DFT results

At the r2SCAN meta-GGA level, CaTi2N3 (space group Immm, #71) shows a CIELAB lightness L* of 58, a color coordinate a* of 2, a b* of -2 and a C*_ab of 2.

At the r2SCAN meta-GGA level, LaY3P4 (space group Cmmm, #65) shows a CIELAB lightness L* of 65, a color coordinate a* of 2, a b* of 0.00 and a C*_ab of 2.

At the r2SCAN meta-GGA level, Hf5ZnSn3 (space group P63/mcm, #193) shows a CIELAB lightness L* of 75, a color coordinate a* of -3, a b* of 3 and a C*_ab of 5.

According to r2SCAN meta-GGA, Sc2ZnGa5 (space group Pbam, #55) has a CIELAB lightness L* of 87, a color coordinate a* of -2, a b* of 0.00 and a C*_ab of 2.

According to r2SCAN meta-GGA, Sr2ZrPt4Ga3 (space group P-4m2) has a CIELAB lightness L* of 76, a color coordinate a* of 2, a b* of 1 and a C*_ab of 2.

According to r2SCAN meta-GGA, ZrMnSb2 (space group P-3m1, #164) has a CIELAB lightness L* of 74, a color coordinate a* of 1, a b* of 0.00 and a C*_ab of 1.

According to r2SCAN meta-GGA, Sc2GaSb (space group Cmcm) has a CIELAB lightness L* of 74, a color coordinate a* of -1, a b* of 6 and a C*_ab of 6.

At the r2SCAN meta-GGA level, Ti4GeN3 (space group P63/mmc, #194) shows a CIELAB lightness L* of 87, a color coordinate a* of -5, a b* of 12 and a C*_ab of 13.

At the r2SCAN meta-GGA level, MoSi2-type FeAl2 shows a CIELAB lightness L* of 78, a color coordinate a* of 1, a b* of -1 and a C*_ab of 2.

According to r2SCAN meta-GGA, CaY2Si6 (space group P6/mmm, #191) has a CIELAB lightness L* of 86, a color coordinate a* of 1, a b* of 5 and a C*_ab of 5.

According to r2SCAN meta-GGA, Pd6Au5Te (space group Immm, #71) has a CIELAB lightness L* of 80, a color coordinate a* of 0.00, a b* of 6 and a C*_ab of 6.

According to r2SCAN meta-GGA, rock salt scandium phosphide (space group Fm-3m, #225) has a CIELAB lightness L* of 70, a color coordinate a* of 0.00, a b* of 2 and a C*_ab of 2.

According to r2SCAN meta-GGA, ZnIn6Sn (space group C2/m, #12) has a CIELAB lightness L* of 96, a color coordinate a* of 0.00, a b* of 0.00 and a C*_ab of 1.

At the r2SCAN meta-GGA level, Hf2ZrIrAg2Al3 (space group Amm2, #38) shows a CIELAB lightness L* of 73, a color coordinate a* of 4, a b* of -2 and a C*_ab of 5.

At the r2SCAN meta-GGA level, ScPdIn2 (space group Cmcm) shows a CIELAB lightness L* of 77, a color coordinate a* of -2, a b* of 2 and a C*_ab of 2.

At the r2SCAN meta-GGA level, HfNiRhCu (space group Pmmm, #47) shows a CIELAB lightness L* of 83, a color coordinate a* of -1, a b* of 1 and a C*_ab of 1.